LDA gives GaCuO₂ (space group Cmc2₁) a conventional cell volume (16 atoms) of 178.5 Å³.

r2SCAN predicts that AgLi₂F₄ (space group C2/c) has a conventional cell volume (Z = 4) of 305.5 Å³.